Calculated properties

- SnNi9Sc2 [#123]: DFT-r2SCAN energy above hull 41 meV/atom, cohesive energy 4.72 eV/atom, states at Fermi level 0.72 per eV per atom, unenhanced Sommerfeld coefficient 20.4 mJ/(mol K²), density 8.19 g/cm³, formation energy with spin-orbit coupling -0.285 eV/atom